ZrFe$_6$Ge$_4$ (R-3m, no. 166) was studied in r²SCAN, where its bulk modulus equals 148 GPa. Zr$_5$Pt$_3$ (P-4m2, no. 115) was studied in PBEsol, where its min. optical phonon freq. at Γ (imag. as negative) equals 76.01 cm⁻¹. Ac$_2$TcO$_6$ (P2$_1$/c, no. 14) was studied in r²SCAN, where its Curie transition temperature equals 19 K, its T$_{MF}$ equals 30 K, its Weiss temperature θ$_W$ equals 30 K, its bandwidth of the spin-wave dispersion equals 28 meV, its spin-wave stiffness constant D equals 42 meV Å² and its exchange stiffness equals 0.12 pJ/m. KSn(C$_2$O$_4$)F (P2$_1$/c, no. 14) was studied in r²SCAN+rVV10, where its bulk modulus equals 21 GPa. Within r²SCAN, Pd$_6$CuSn (P4/mmm, no. 123) (remark: metallic, and in good metals electrons carry most of the heat) is found to have a bulk-to-shear modulus ratio of 4.46, a longitudinal wave speed c$_L$ of 4.44 km/s, a transverse sound velocity of 1.85 km/s, a v$_m$ of 2.09 km/s, a Debye temperature θ$_D$ of 252 K and a minimal lattice thermal conductivity (k$_{min}$) of 0.74 W m⁻¹ K⁻¹. Within r²SCAN, PrCoIn$_5$ (P4/mmm, no. 123) is found to have a Pr-5d N(E$_F$) per eV per Pr atom of 0.39, a Co-3d N(E$_F$) per eV per Co atom of 0.75, an In-5s N(E$_F$) per eV per In atom of 0.036 and an In-5p N(E$_F$) per eV per In atom of 0.18. Cs$_2$ScW$_3$O$_{12}$ (R-3m, no. 166) was studied in r²SCAN, where its electronic density of states N(E$_F$) with SO coupling equals 0.43 per eV per atom. Within r²SCAN+U, Li2Cu2TeO6 (C2/m) is found to have a mean Cu spin moment together with the spin it induces in its surroundings of 1 μB.